We ran r2SCAN+rVV10 on GdAtCl2 in C2/m and found that its Gd 5d electron count per atom (filled states) is 1.7, its Gd 4f electron count per atom (filled states) is 7.1, its occupied Gd 4f band centre relative to the VBM is -4.43 eV, its At 6p electron count per atom (filled states) is 5.2, its occupied At 6p band centre relative to the VBM is -0.79 eV and its Cl 3p electron count per atom (filled states) is 5.4.
When the (100) facet of tetragonal In2GeSTe2 in I4mm (thickness t = 8.4 Å) is calculated with MS0 (remark: doubtful: it includes the strain energy of another functional's geometry), the surface formation energy is 0.14 J/m^2.
We ran r2SCAN+rVV10 with HSE06 band edges on a trigonal BaMg2As2(0001)/orthorhombic LaInO3(110) stack and found that its VBO (film relative to the substrate) is 2.27 eV and its CBO (film relative to the substrate) is -0.508 eV.
When monoclinic Mg2Zn2TeS3 in Cm is calculated with HSE06, the V/N is 23.5 Å³/atom.
We ran r2SCAN+rVV10 on monoclinic GaHCl2 in C2/c and found that its mh* at 2° from [101] is 4.0 mₑ, its b-axis hole mass mh,b is 6.1 mₑ and its mh* at 27° from [10−1] is 7.2 mₑ.
When orthorhombic HfRhSi2 in Pmn2_1 is calculated with PBEsol (remark: without LO-TO splitting), the highest phonon wavenumber at q = 0 (without LO–TO splitting) is 409 cm-1.
We ran r2SCAN+rVV10 with HSE06 band edges on a tetragonal ZrSiO4(110)/monoclinic YNbO4(010) stack and found that its VBO (film relative to the substrate) is -0.21 eV and its CBO (film relative to the substrate) is 1.10 eV.
When cubic Co7Al in Fm-3m (ε_biax = -0.8% in the (001) plane) is calculated with PBEsol, the V/N is 10.7 Å³/atom.